First-principles data

Within r2SCAN meta-GGA, NpSi3 [P4/mmm, tetragonal] is found to have a magnetic moment of 0.00 μB per formula unit. Within r2SCAN meta-GGA, Sc2WC2Br [P6_3/mmc, hexagonal] is found to have a magnetic moment per formula unit of 0.00 μB. Within r2SCAN meta-GGA, Gd2Ni2In [Cmmm] is found to have a net magnetic moment of 0.00 μB/formula unit. Within r2SCAN meta-GGA, Ta3NbC4 [Pm-3m, cubic] is found to have a total spin moment of 0.00 μB/formula unit. Ba2Cu3Ag [P-3m1, trigonal] was studied in r2SCAN meta-GGA, where its total magnetic moment equals 0.00 μB per formula unit. LaRhPb [P-62m, hexagonal] was studied in r2SCAN meta-GGA, where its magnetic moment equals 0.00 μB per formula unit. Mn2FeNi [Cmmm] was studied in rev-vdW-DF2 (remark: doubtful; another spin order may be lower), where its magnetic moment equals 1.54 μB per formula unit. K2Li3FeS4 [C222] was studied in r2SCAN meta-GGA, where its magnetic moment equals 0.00 μB/formula unit.